Computed values

We ran DFT-r2SCAN on Na2LiGaF6 (space group P21/c) and found that its nearest neighbours (Ga–F) is 1.89 Å, its nearest neighbours (Li–F) is 2.02 Å and its nearest neighbours (Na–F) is 2.27 Å.
When PbSnTe2 (space group No. 166) is calculated with DFT-HSE06, the calculated least direct gap is 0.66 eV.
We ran DFT-PBEsol on Ca6MoWO12 (space group No. 148) and found that its formation energy is -2.88 eV/atom.
When the nitrogen–hydrogen complex (N_O–H_i) in InGaZnO4 (space group No. 10) (ordered mixed crystal) is calculated with DFT-r2SCAN (remark: N_O–H_i(+5) may not be converged; N_O(+4) may not be converged), the binding energy (positive if they attract) (N_O(+4) + H_i(+1) → N_O–H_i(+5)) is -1.53 eV.
We ran r2SCAN+rVV10 on Cs2Li2VTe4 (space group No. 21) and found that its electrons per atom (filled shells, Te 5p) is 4.9 and its band centre from the Fermi level (filled shells, Te 5p) is -2.17 eV.
When LiGeSbSe3 (space group No. 156) (gap: HSE06, wavelength: 1550, thickness: 500) is calculated with r2SCAN+rVV10, the calculated Kane energy of the transition across the least direct gap is 0.48 eV.
When K2CdBr2F2 (space group I4/mmm) is calculated with r2SCAN+rVV10, the mean Bader basin volume (K) is 19.7 Å³, the mean Bader basin volume (Cd) is 14.7 Å³, the mean Bader basin volume (Br) is 38.8 Å³ and the mean Bader basin volume (F) is 15.1 Å³.
We ran DFT-r2SCAN on Y6SiS5 (space group C2/m) and found that its mean Bader charge (Y) is 1.75 e, its mean Bader charge (Si) is -2.26 e and its mean Bader charge (S) is -1.64 e.
When Ag2GeTe3 (space group No. 44) is calculated with r2SCAN+rVV10, the resistivity times mean free path along worst axis is 202 ×10⁻¹⁶ Ω m².
When Os-189 Mossbauer data on MgOsO4 (space group No. 65) is calculated with DFT-r2SCAN, the isomer shift against a source of ¹⁸⁹Ir (Os) is -1.29 mm/s.
We ran DFT-PBEsol on ScIn2AlO6 (space group No. 12) and found that its electron effective mass is 0.30 m_e.
We ran DFT-r2SCAN on MgHfO3 (space group R-3) (at 600 K) and found that its frequency below which heat is carried (50%) is 59 cm-1 and its frequency below which heat is carried (90%) is 196 cm-1.
When electrons in MoO3 (space group R3c) is calculated with HSE06+SOC, the Seebeck coefficient at 900 K (doping 1e+18 per cm³) is -802 μV/K, the Seebeck coefficient at 900 K (doping 1e+19 per cm³) is -603 μV/K, the Seebeck coefficient at 900 K (doping 1e+20 per cm³) is -406 μV/K and the Seebeck coefficient at 900 K (doping 1e+21 per cm³) is -214 μV/K.
When mobile electrons in δ1-LiZnPO4 is calculated with HSE06+SOC, the Seebeck coefficient at 600 K (doping 1e+18 per cm³) is -502 μV/K, the Seebeck coefficient at 600 K (doping 1e+19 per cm³) is -306 μV/K and the Seebeck coefficient at 600 K (doping 1e+20 per cm³) is -130 μV/K.
When CaAu8Bi3 (space group No. 160) is calculated with DFT-r2SCAN, the mean Bader charge (Ca) is 1.49 e, the mean Bader charge (Au) is -0.34 e and the mean Bader charge (Bi) is 0.42 e.
We ran r2SCAN+rVV10 on rock-salt TiC (space group No. 225) (under uniaxial strain of -1.5% in the [001] direction) and found that its density of states within about 0.2 eV of the Fermi level is 0.127 states/eV per atom, its Drude plasma energy (mean over directions) is 3.806 eV, its Drude plasma energy (in the basal plane) is 3.835 eV, its Drude plasma energy (along c) is 3.748 eV, its resistivity times mean free path, ρλ (mean over directions) is 23.58 10⁻¹⁶ Ω m² and its resistivity times mean free path, ρλ (in the basal plane) is 23.23 10⁻¹⁶ Ω m².
When pseudocubic Si3P4 (space group P-43m) is calculated with PET-OMAD-S (machine-learned potential), the longitudinal speed of sound in a polycrystal is 7.220 km/s, the transverse speed of sound in a polycrystal is 4.387 km/s and the elastic Debye temperature is 548.9 K.
When Al2VO4(OH)3 (space group No. 12) is calculated with DFT-r2SCAN, the electrons per atom (filled shells, H 1s) is 0.3 and the band centre from the valence band top (filled shells, H 1s) is -6.18 eV.
When hexagonal Tm(0001)/rhombohedral B6P(0001) is calculated with r2SCAN+rVV10 (remark: this method failed a lab check: work of separation), the work of separation is 4.07 J/m².
When Ca3LaV4O12 (space group No. 6) is calculated with r2SCAN+U, the nearest neighbours (V–O) is 1.87 Å, the nearest neighbours (Ca–O) is 2.33 Å and the nearest neighbours (La–O) is 2.40 Å.
When AgFeF4 (space group Cmcm) is calculated with r2SCAN+U, the field gradient Vzz (Ag) is 5.24 ×10²¹ V/m², the field gradient's asymmetry (Ag) is 0.01, the field gradient Vzz (Fe) is -5.87 ×10²¹ V/m² and the field gradient's asymmetry (Fe) is 0.15.
When Ti2Ni4Al3 (space group No. 164) is calculated with DFT-r2SCAN, the plasma frequency is 3.10 eV, the rms Fermi velocity is 2.82 ×10⁵ m/s, the resistivity times mean free path is 15.7 ×10⁻¹⁶ Ω m², the lowest plasma frequency is 3.03 eV, the highest plasma frequency is 3.13 eV and the resistivity times mean free path along best axis is 15.2 ×10⁻¹⁶ Ω m².
We ran DFT (LDA) on SnBi2As2S7 (space group Cm) (remark: doubtful: it includes the strain energy of another functional's geometry) and found that its formation energy is -0.35 eV/atom.
When cubic FeRh(100)/cubic TaN(100) is calculated with r2SCAN+rVV10, the work of separation is 3.58 J/m², the shortest distance across is 2.00 Å and the contact potential is 0.972 eV.
When YCuZnP2 (space group No. 156) is calculated with DFT-r2SCAN, the rms displacement at 298 K (Y, c) is 0.078 Å, the rms displacement at 298 K (Y, perpendicular to c) is 0.075 Å, the rms displacement at 298 K (Cu, c) is 0.114 Å, the rms displacement at 298 K (Cu, perpendicular to c) is 0.101 Å, the rms displacement at 298 K (Zn, c) is 0.090 Å and the rms displacement at 298 K (Zn, perpendicular to c) is 0.096 Å.
When KCrHfS4 (space group Pm) is calculated with DFT-r2SCAN, the magnetic moment is 0.00 μB/atom.
When Mg27PoSe26 (space group No. 225) is calculated with DFT-r2SCAN, the bulk modulus is 65 GPa.
When LaZnO (space group No. 166) is calculated with DFT-r2SCAN, the formation energy is -2.09 eV/atom.
We ran DFT-HSE06 on Ni2CuGe3 (space group No. 193) and found that its formation energy is -0.15 eV/atom.
When BP (space group P42/mnm) is calculated with DFT-r2SCAN, the shear modulus (Hill average) is 133.6 GPa, the Young's modulus (Hill average) is 311.9 GPa, the elastic constant C11 is 328.3 GPa, the elastic constant C12 is 81.47 GPa, the elastic constant C13 is 39.82 GPa and the elastic constant C33 is 430.9 GPa. As measured, BP (F-43m) has a shear modulus of 136 GPa and a Young's modulus of 324 GPa.
When mobile electrons in Sc2(CN2)3 (space group No. 167) is calculated with r2SCAN+SOC, the Seebeck coefficient at 300 K (doping 1e+18 per cm³) is -746 μV/K, the Seebeck coefficient at 300 K (doping 1e+19 per cm³) is -548 μV/K, the Seebeck coefficient at 300 K (doping 1e+20 per cm³) is -350 μV/K and the Seebeck coefficient at 300 K (doping 1e+21 per cm³) is -157 μV/K.
We ran r2SCAN with HSE06 band edges on TaIr3/ZnSe(001) (remark: this method failed its lab check) and found that its electron barrier is 1.86 eV and its hole barrier is 0.43 eV.